Calculated properties

rhombohedral ordered Mg0.5Cd0.5TiO3 [R3, #146] | derived from HSE06, and from the study of self-trapping (r2SCAN, with the carrier's self-interaction removed), with any spin-orbit correction | calculated self-trapped electron level above the VBM (any SOC correction included in the gap): 3.55 eV